Simulation summary

YTi3O6 in P-1 was studied in r2SCAN, where its magnetic moment per formula unit equals 0.00 μB.